First-principles data

non-crystalline O-La-Si (18.2 at.% La and 18.2 at.% Si, balance O), Pt-for-Si substitution (Pt_Si), site-averaged, EF at VBM, μ from fcc Pt and elemental Si by r2SCAN (remark: the same calculation in HSE06 failed its lab check; a learned potential made the glass) -> defect formation energy E_f in the +1 charge state 8.36 eV, defect formation energy E_f in the 0 charge state 8.91 eV, defect formation energy E_f in the -1 charge state 10.24 eV, defect formation energy E_f in the -2 charge state 12.11 eV, defect formation energy E_f in the -3 charge state 15.36 eV, defect formation energy E_f in the -4 charge state 18.18 eV
amorphous InGaZnO4, Sr on In's site, mean over sites, Fermi level at the valence band's top, against fcc Sr and tetragonal In by r2SCAN (remark: the same calculation in HSE06 failed its lab check; a learned potential made the glass) -> defect formation energy E_f in the 0 charge state -0.87 eV, defect formation energy E_f in the -1 charge state -0.56 eV
non-crystalline O-Y (40 at.% Y, balance O), Hf-for-Y substitution (Hf_Y), averaged over sites, EF = E_VBM, μ_Hf and μ_Y from the hcp metals by r2SCAN (remark: the same calculation in HSE06 failed its lab check; a learned potential made the glass) -> defect formation energy E_f in the +1 charge state -2.33 eV, defect formation energy E_f in the 0 charge state 1.46 eV, defect formation energy E_f in the -1 charge state 5.35 eV
non-crystalline O-Al (40 at.% Al, balance O), F-for-O substitution (F_O), site mean, εF = ε_VBM, chemical potentials taken from the total energies of the F2 and O2 molecules by HSE06 (remark: this method failed its lab check; a learned potential made the glass; the carrier often lies away from the defect) -> defect formation energy E_f in the -1 charge state 6.84 eV
non-crystalline O-La (40 at.% La, balance O), K at an interstitial site (K_i), site average, Fermi energy at the valence-band edge, relative to body-centred cubic potassium by r2SCAN (remark: the same calculation in HSE06 failed its lab check; a learned potential made the glass) -> defect formation energy E_f in the +1 charge state -1.58 eV, defect formation energy E_f in the 0 charge state 1.70 eV
amorphous AlN, H on N's site, mean over sites, Fermi level at the valence band's top, against H2 molecules and N2 molecules by r2SCAN (remark: the same calculation in HSE06 failed its lab check in oxides; a learned potential made the glass) -> defect formation energy E_f in the +2 charge state 1.33 eV, defect formation energy E_f in the +1 charge state 2.74 eV, defect formation energy E_f in the 0 charge state 3.89 eV
non-crystalline O-Hf (33.3 at.% Hf, balance O), H-for-O substitution (H_O), site mean, εF = ε_VBM, chemical potentials taken from the total energies of the H2 and O2 molecules by r2SCAN (remark: the same calculation in HSE06 failed its lab check; a learned potential made the glass) -> defect formation energy E_f in the +1 charge state 1.79 eV, defect formation energy E_f in the 0 charge state 5.78 eV, defect formation energy E_f in the -1 charge state 9.60 eV
non-crystalline O-Si-N (36.4 at.% Si and 18.2 at.% N, balance O), Ge-for-Si substitution (Ge_Si), average over sites, EF = E_VBM, μ_Ge and μ_Si from the elemental phases by r2SCAN (remark: the same calculation in HSE06 failed its lab check in oxides; a learned potential made the glass) -> defect formation energy E_f in the +1 charge state 3.54 eV, defect formation energy E_f in the 0 charge state 3.18 eV, defect formation energy E_f in the -1 charge state 6.67 eV, defect formation energy E_f in the -2 charge state 9.88 eV